Computed values

monoclinic lanthanum orthotantalate, O vacancy migration, ion charge: -2, path: the easiest
functional: HSE06 on a learned potential's paths
migration energy ΔEm: 0.43 eV

Si5C2Sn3 (space group Cm), neutral Si vacancy (next to 3 C), 30-atom cell, from the pure elements
functional: PBEsol
defect formation energy: 4.0 eV